Simulation summary

At the DFT (r2SCAN) level, RbIr₂F₁₁ [Ibam] shows an electrons per atom (filled shells, Rb 4p) of 6.0, a band centre from the valence band top (filled shells, Rb 4p) of -8.44 eV, an electrons per atom (filled shells, Ir 5d) of 6.0, a band centre from the valence band top (filled shells, Ir 5d) of -4.70 eV, an electrons per atom (filled shells, F 2p) of 5.5 and a band centre from the valence band top (filled shells, F 2p) of -4.24 eV.

According to DFT (r2SCAN), MgFeC₂O₆ [R3̄] has a net moment of 0.40 μB/atom.

According to hybrid DFT (HSE06), the (0001) surface of Mn2TiO6 [P-31m] (ending in half a plane of Ti over 3 O, from the bulk band edges) has a surface electron affinity of 6.60 eV.

At the hybrid DFT (HSE06) level, Y₂CrTeO₈ [Cmmm] shows a largest spin moment on one atom of 2.174 μB.

At the DFT (r2SCAN) level, Ca₂PdIn₃ [P6₃/mmc] shows a reflectance (450 nm) of 54 %, a reflectance (550 nm) of 58 %, a reflectance (633 nm) of 58 % and a reflectance (650 nm) of 60 %.

According to DFT (r2SCAN), La₂HfN₂S₂ [I4/mmm] has a gap slope with pressure of -23.0 meV/GPa, a computed gap slope with log volume of 2.64 eV, a computed least direct gap slope with log volume of 1.77 eV and a hydrostatic bulk modulus of 115 GPa.

At the PET-OMat-S (machine-learned potential) level, Mg₄SrEr [I4̄m2] shows an energy of mixing from Mg2Sr and Mg2Er in the Fd-3m structure of 39.47 meV/atom.

At the r2SCAN+rVV10 level, KCd₂SbBr₈ [P2/m] shows a mean Bader charge (K) of 0.82 e, a mean Bader charge (Cd) of 1.10 e, a mean Bader charge (Sb) of 1.44 e and a mean Bader charge (Br) of -0.56 e.

At the r2SCAN+rVV10 level, ordered GeSe₀.₈S₀.₂ [Cmcm] shows a density of 4.57 g/cm³, an energy above competing phases of 31 meV/atom, a cohesive energy of 3.64 eV/atom and a states at Fermi level of 0.06 per eV per atom.

According to DFT (r2SCAN), InAl₃N₂As₂ [Cm] has a lowest optical phonon at the zone centre (negative if imaginary) of 39.38 cm⁻¹.

At the DFT (PBEsol) level, InGa₅Sb₆ [P4̄m2] (remark: without LO-TO splitting) shows a top optical phonon of 220 cm-1.

According to DFT (r2SCAN), MgZnS2 [Cm] has a largest longitudinal e of 0.28 C/m², a largest longitudinal d of 3.7 pC/N, a largest shear d of 7.0 pC/N, a size of hydrostatic d of 0.0 pC/N, a largest longitudinal g of 54.7 mV m/N and a largest thickness coupling k2 of 1.0 %.

According to r2SCAN+rVV10 with HSE06 band edges, Al_Sb in rhombohedral Sb₂Te₃ (in the growth that favours it most) (remark: further charges may be stable) has a formation energy with Fermi level in mid gap of 0.25 eV.

At the r2SCAN+rVV10 level, Pm-3m RuAl(110) on R-3 Mo3Te4(01-12) shows a work of separation of 1.29 J/m², a shortest distance across of 2.43 Å and a contact potential of -0.388 eV.

At the DFT (r2SCAN) level, Y3HfGa12 [P4/mmm] shows a volume of 18.5 Å³/atom.

At the DFT (r2SCAN) level, Tl2CdZnF6 [P4/mmm] shows a mean electron mass of 0.53 m_e.